We ran DD-RSH-CAM on substitutional indium on the cadmium site (In_Cd) in CdMgO2 (Cm) (site 2a at 0.51 0 0.51) and found that its trap level Et − Ev (+/0) is 3.68 eV and its trap depth Ec − Et (+/0) is 0.06 eV.

We ran r2SCAN+rVV10 on La4BiAsTe2 (P2/m) and found that its lightness in the CIE L*a*b* color space is 61, its CIELAB a* is -1, its b* value is -4 and its chroma C* is 4.

When MnCaCs2Br6 (P-3m1) is calculated with r2SCAN+U+rVV10, the n-type DOS effective mass is 5.9 mₑ, the effective density of states at the conduction band edge at room temperature is 3.6e+20 cm^-3, the splitting between the lowest CB and the next like-spin CB is 0.34 eV, the hole effective mass is 2.1 mₑ, the valence-band density-of-states effective mass is 4.6 mₑ and the valence-band effective DOS at room temperature is 2.5e+20 cm^-3.

We ran r2SCAN+rVV10 with HSE06 band edges on a magnesium vacancy (V_Mg) in Cd3MgS4 (P-43m) (remark: further charges may be stable) and found that its zero-phonon transition energy for electron capture by the q = -1 defect is 1.20 eV, its dFC (electron capture, initial charge state -1) is 0.61 eV, its average phonon energy for electron capture in charge state -1 is 18 meV, its lower bound on the electron–phonon coupling strength (Huang–Rhys S) for electron capture at defect charge -1 is 33.5, its classical electron capture barrier for charge state -1 is 0.15 eV and its PL band maximum ħω_max for radiative capture of a CBM electron in charge state -1 is 0.60 eV.

When OsRb4O4 (I4/m) is calculated with r2SCAN, the O NQCC (absolute value) is 1.37 MHz and the highest-frequency O NQR line is 0.367 MHz.

When substitutional nickel on the aluminum site (Ni_Al) in a-AlN (mean over sites) is calculated with HSE06 (remark: this method failed its lab check in oxides; a learned potential made the glass), the effective U for charge state -1 is 2.30 eV.

We ran PBEsol on CrAgLiO4 (I-4) and found that its formation energy is -1.57 eV atom⁻¹.

We ran HSE12 on MoSeTe (R3m) (+1.5% biaxial strain in the (0001) plane) and found that its computed energy band gap is 1.18 eV.